{"compound": "V3SbO9", "space_group": "Cc, No. 9", "method": "r2SCAN shifted to the HSE06 gap", "direct-transition absorption onset at α = 1 × 10⁴ cm⁻¹ [eV]": 3.05, "theoretical offset of the absorption onset above the band gap [eV]": 0.05, "direct-transition absorption onset at α = 10 × 10⁴ cm⁻¹ [eV]": 3.23, "direct-transition absorption coefficient α(589 nm) [per μm]": 0.00, "maximum theoretical PV efficiency for a 0.5-micrometer-thick absorber (direct absorption only) [%]": 3.9}
{"compound": "CuY2Ge2O8", "space_group": "Cm, No. 8", "method": "r2SCAN shifted to the HSE06 gap", "direct-transition absorption onset at α = 1 × 10⁴ cm⁻¹ [eV]": 4.05, "theoretical offset of the absorption onset above the band gap [eV]": 0.01, "direct-transition absorption onset at α = 10 × 10⁴ cm⁻¹ [eV]": 4.30, "direct-transition absorption coefficient α(589 nm) [per μm]": 0.00, "maximum theoretical PV efficiency for a 0.5-micrometer-thick absorber (direct absorption only) [%]": 0.0}
{"compound": "CdCaNa2F6", "space_group": "P2_1/c, No. 14", "method": "r2SCAN shifted to the HSE06 gap", "direct-transition absorption onset at α = 1 × 10⁴ cm⁻¹ [eV]": 7.54, "theoretical offset of the absorption onset above the band gap [eV]": 0.57, "direct-transition absorption onset at α = 10 × 10⁴ cm⁻¹ [eV]": 8.03, "direct-transition absorption coefficient α(589 nm) [per μm]": 0.00, "maximum theoretical PV efficiency for a 0.5-micrometer-thick absorber (direct absorption only) [%]": 0.0}
{"compound": "Al2YCeO6", "space_group": "Imm2, No. 44", "method": "r2SCAN+U shifted to the HSE06 gap", "direct-transition absorption onset at α = 1 × 10⁴ cm⁻¹ [eV]": 4.35, "theoretical offset of the absorption onset above the band gap [eV]": 0.85, "direct-transition absorption onset at α = 10 × 10⁴ cm⁻¹ [eV]": 7.10, "direct-transition absorption coefficient α(589 nm) [per μm]": 0.00, "maximum theoretical PV efficiency for a 0.5-micrometer-thick absorber (direct absorption only) [%]": 0.4}
{"compound": "Cs3TlSe2O6", "space_group": "P-3m1, No. 164", "method": "r2SCAN shifted to the HSE06 gap + SOC", "direct-transition absorption onset at α = 1 × 10⁴ cm⁻¹ [eV]": 3.62, "theoretical offset of the absorption onset above the band gap [eV]": 0.05, "direct-transition absorption onset at α = 10 × 10⁴ cm⁻¹ [eV]": 4.55, "direct-transition absorption coefficient α(589 nm) [per μm]": 0.00, "maximum theoretical PV efficiency for a 0.5-micrometer-thick absorber (direct absorption only) [%]": 0.8}
{"compound": "AuYO2", "space_group": "R-3m, No. 166", "method": "r2SCAN shifted to the HSE06 gap", "direct-transition absorption onset at α = 1 × 10⁴ cm⁻¹ [eV]": 3.61, "theoretical offset of the absorption onset above the band gap [eV]": 0.00, "direct-transition absorption onset at α = 10 × 10⁴ cm⁻¹ [eV]": 3.70, "direct-transition absorption coefficient α(589 nm) [per μm]": 0.00, "maximum theoretical PV efficiency for a 0.5-micrometer-thick absorber (direct absorption only) [%]": 0.8}
{"compound": "Mg2SeBr2", "space_group": "R-3m", "method": "r2SCAN+rVV10 shifted to the HSE06 gap", "direct-transition absorption onset at α = 1 × 10⁴ cm⁻¹ [eV]": 4.32, "theoretical offset of the absorption onset above the band gap [eV]": 0.30, "direct-transition absorption onset at α = 10 × 10⁴ cm⁻¹ [eV]": 4.88, "direct-transition absorption coefficient α(589 nm) [per μm]": 0.00, "maximum theoretical PV efficiency for a 0.5-micrometer-thick absorber (direct absorption only) [%]": 0.0}
{"compound": "KZrF5·H2O", "space_group": "P2_1/c, No. 14", "method": "r2SCAN shifted to the HSE06 gap", "direct-transition absorption onset at α = 1 × 10⁴ cm⁻¹ [eV]": 8.30, "theoretical offset of the absorption onset above the band gap [eV]": 0.03, "direct-transition absorption onset at α = 10 × 10⁴ cm⁻¹ [eV]": 8.99, "direct-transition absorption coefficient α(589 nm) [per μm]": 0.00, "maximum theoretical PV efficiency for a 0.5-micrometer-thick absorber (direct absorption only) [%]": 0.0}
{"compound": "stannous oxalate (SnC2O4)", "space_group": "C2/c, No. 15", "method": "r2SCAN+rVV10 shifted to the HSE06 gap", "direct-transition absorption onset at α = 1 × 10⁴ cm⁻¹ [eV]": 3.84, "theoretical offset of the absorption onset above the band gap [eV]": 0.02, "direct-transition absorption coefficient α(589 nm) [per μm]": 0.00, "maximum theoretical PV efficiency for a 0.5-micrometer-thick absorber (direct absorption only) [%]": 0.2}
{"compound": "SnNiLa2O6", "space_group": "P2_1/c, No. 14", "method": "r2SCAN+U shifted to the HSE06 gap", "direct-transition absorption onset at α = 1 × 10⁴ cm⁻¹ [eV]": 5.15, "theoretical offset of the absorption onset above the band gap [eV]": 0.38, "direct-transition absorption onset at α = 10 × 10⁴ cm⁻¹ [eV]": 5.83, "direct-transition absorption coefficient α(589 nm) [per μm]": 0.00, "maximum theoretical PV efficiency for a 0.5-micrometer-thick absorber (direct absorption only) [%]": 0.0}
{"compound": "TaFeSr2O6", "space_group": "P2_1/c, No. 14", "method": "r2SCAN+U shifted to the HSE06 gap", "direct-transition absorption onset at α = 1 × 10⁴ cm⁻¹ [eV]": 3.74, "theoretical offset of the absorption onset above the band gap [eV]": 0.10, "direct-transition absorption onset at α = 10 × 10⁴ cm⁻¹ [eV]": 4.26, "direct-transition absorption coefficient α(589 nm) [per μm]": 0.00, "maximum theoretical PV efficiency for a 0.5-micrometer-thick absorber (direct absorption only) [%]": 0.5}
{"compound": "WSr2O5", "space_group": "Cmcm, No. 63", "method": "r2SCAN shifted to the HSE06 gap", "direct-transition absorption onset at α = 1 × 10⁴ cm⁻¹ [eV]": 4.99, "theoretical offset of the absorption onset above the band gap [eV]": 0.66, "direct-transition absorption onset at α = 10 × 10⁴ cm⁻¹ [eV]": 5.11, "direct-transition absorption coefficient α(589 nm) [per μm]": 0.00, "maximum theoretical PV efficiency for a 0.5-micrometer-thick absorber (direct absorption only) [%]": 0.0}